First-principles data

| Formula | Space group | Method | Result |
|---|---|---|---|
| AsIMg₅N₂ | P4/mmm, No. 123 | PBE | volume of the unit cell (9 atoms) 162.8 Å³; volume per atom 18.09 Å³ |
| In2GaAlAs4 | Cm | PET-MAD-S 1.6 (machine-learned potential) | volume of the unit cell 816.0 Å³; number of formula units Z 4 |
| AlCrF₅ | C2/c, No. 15 | r2SCAN+U+rVV10 | cell volume 327.6 Å³; number of formula units Z 4 |
| B₂Ir₃Y | P6/mmm, No. 191 | LDA | unit cell volume (6 atoms) 77.70 Å³ |